DFT results

- tetragonal AgZnPS$_{4}$ [I-4]: SevenNet-l3i5 (machine-learned potential) unit cell volume (14 atoms) 320.7 Å³